DFT results

Task: estimate the DFT (r2SCAN) result for TiAlGe [Cmcm].
Answer: R(450 nm) 51 %, R(550 nm) 54 %, R(633 nm) 53 % and R(650 nm) 53 %

Task: estimate the DFT (r2SCAN) result for Mg<sub>5</sub>Au<sub>4</sub>Zn<sub>4</sub> [I4/m].
Answer: R(450 nm) 79 %, R(550 nm) 79 %, R(633 nm) 79 % and R(650 nm) 79 %

Q: What does DFT (r2SCAN) give for SrPdCuSn<sub>2</sub> [I-4m2]?
A: The R(450 nm) is 48 %, the R(550 nm) is 40 %, the R(633 nm) is 46 % and the R(650 nm) is 50 %.

Task: estimate the DFT (r2SCAN) result for MgHfIn2 [P4/mmm].
Answer: R(450 nm) 64 %, R(550 nm) 58 %, R(633 nm) 57 % and R(650 nm) 56 %